PdSe$_{4}$W [P2/m, #10] by vdW-DF-cx → unit cell volume (6 atoms) 127.4 Å³
TiVMoRh [P4mm] by r²SCAN → unit cell volume 58.16 Å³, number of formula units Z 1
As$_{2}$BIn$_{3}$Sb$_{2}$ [Amm2, #38] by PBEsol → unit cell volume 431.0 Å³, number of formula units Z 2
Br$_{4}$KNa$_{2}$Tl [Imma, #74] by r²SCAN+rVV10 → unit cell volume (Z = 4) 973.8 Å³
Ag$_{2}$CeFr$_{2}$Te$_{4}$ [C2/m, #12] by r²SCAN+rVV10 → unit cell volume (Z = 2) 650.5 Å³
HgMg$_{2}$Se$_{4}$Sn [C2/m, #12] by WC → unit cell volume (Z = 2) 367.7 Å³, volume per atom 22.98 Å³
LaNiSb2 [P4/nmm] by MACE-MPA-0 (machine-learned potential) → unit cell volume (8 atoms) 200.0 Å³, volume per atom 25.00 Å³
CaFe$_{2}$O$_{3}$ [Immm, #71] by r²SCAN → unit cell volume (12 atoms) 133.1 Å³
Ir$_{2}$O$_{8}$RuW [Pmmm, #47] by PBE → unit cell volume 133.0 Å³, number of atoms in the cell 12
AlGaN$_{2}$Ti$_{4}$ [P-6m2, #187] by HSE06 → unit cell volume 102.6 Å³, number of formula units Z 1, volume per atom 12.82 Å³
Co$_{2}$PdPt [Pmmm, #47] by PET-OMat-S (machine-learned potential) → unit cell volume 53.48 Å³, number of atoms in the cell 4, volume per atom 13.37 Å³
SnO$_{2}$ (tin(IV) oxide) [P4$_{2}$/nmc, #137] by MACE-MPA-0 (machine-learned potential) → unit cell volume (6 atoms) 70.60 Å³
CsF$_{2}$K$_{2}$NaO$_{6}$V$_{2}$ [P-3m1, #164] by r²SCAN → unit cell volume 240.9 Å³, number of formula units Z 1
SbScSe$_{2}$Te [Cm, #8] by PET-OMat-S+D3(BJ) (machine-learned potential) → unit cell volume (Z = 4) 533.2 Å³, volume per atom 26.66 Å³
BaCa$_{4}$P$_{2}$Sb$_{2}$Sr [I4mm, #107] by PBEsol+D3(BJ) → unit cell volume 666.9 Å³, number of formula units Z 2
CuAu-ordered AsGa$_{2}$Sb by PBEsol → unit cell volume 102.4 Å³, number of formula units Z 1
tungsten rhenium sulfide WReS4 [No. 8] by optB88-vdW → unit cell volume (12 atoms) 219.5 Å³, volume per atom 18.29 Å³
ordered InP$_{0.875}$As$_{0.125}$ [F-43m, #216] by PET-MAD-S 1.6+D3(BJ) (machine-learned potential) → unit cell volume (64 atoms) 1643 Å³, volume per atom 25.68 Å³
CdF$_{6}$Pt [R-3, #148] by PET-OMat-S (machine-learned potential) → unit cell volume (hexagonal axes, Z = 3) 358.8 Å³
PdP4S5 [P42/mnm] by r²SCAN+rVV10 → unit cell volume 989.2 Å³, number of atoms in the cell 40
CsNi3FeO8 [R-3m] by r²SCAN+U → unit cell volume (hexagonal axes, 39 atoms) 610.0 Å³, volume per atom 15.64 Å³
Re$_{2}$S$_{4}$Se$_{3}$TeW$_{2}$ [Pm, #6] by PBE+D3(BJ) → unit cell volume (12 atoms) 227.5 Å³
SiO$_{2}$ (silicon(IV) oxide) [I4$_{1}$/amd, #141] by PBEsol → unit cell volume 103.7 Å³, number of formula units Z 4
BiCsNa$_{2}$ [Pmmn, #59] by r²SCAN+rVV10 → unit cell volume (8 atoms) 318.6 Å³